According to r²SCAN+rVV10, MnGaCr2Te6 [R3] has a formation energy from the elements of -0.35 eV per atom.
According to HSE06, alpha-magnesium sesquicarbide (under 6 GPa pressure) has an atomic volume of 11.8 Å^3/atom.
According to SCAN, Ru2PtAl3 [Cmmm] (at 1.5 GPa) has an atomic volume of 13.1 Å^3/atom.
According to MACE-MPA-0+D3(BJ) (machine-learned potential), Cd3ZnO4 [P-43m] (+1% biaxial strain parallel to (110)) (remark: without LO-TO splitting) has a highest-frequency Γ mode without LO–TO splitting of 483 cm-1.
According to r2SCAN, Rb2GeO2S [P-1] has a density of states effective mass for electrons of 0.42 m_0, an effective density of states in the conduction band at room temperature of 6.9e+18 cm^-3, a spacing of the two lowest CBs of 1.70 eV, a hole mass of 8.0 m_0, a density of states effective mass of holes of 8.7 m_0 and an effective density of states for holes at room temperature of 6.4e+20 cm^-3.
At the r²SCAN with HSE06 band edges level, a fluorine dopant on an oxygen site (FO) in LiCuO [I4/mmm] (growth conditions giving the lowest defect formation energy) shows an E_form at the VBM (q = +1) of 1.64 eV and an E_form at the VBM (q = -1) of 4.74 eV.
At the r²SCAN with HSE06 band edges level, a sodium dopant on a silver site (NaAg) in Ag2CO3 (silver carbonate) [P21/m] (μ_i fixed by the host's decomposition phases) shows an E_form at the VBM (q = 0) of 0.34 eV.
At the PBEsol level, the (001) surface of Mn3IrSi [P213] (12.5 Å film) (remark: doubtful) shows a mean nearest-neighbour (NN) spacing of 2.396 Å, a film thickness t from the outermost nuclear positions of 11.66 Å and a closest atom–atom distance of 2.291 Å.